Calculated properties

According to r²SCAN, La3Ag4Si4 [Immm] has a colour CIELAB (L*) of 75, a colour CIELAB (a*) of -1, a colour CIELAB (b*) of -3 and a colour CIELAB (C*) of 3.

At the r²SCAN level, SrAgGa$_{3}$ [I-4m2, no. 119] shows a colour CIELAB (L*) of 80, a colour CIELAB (a*) of -4, a colour CIELAB (b*) of -2 and a colour CIELAB (C*) of 4.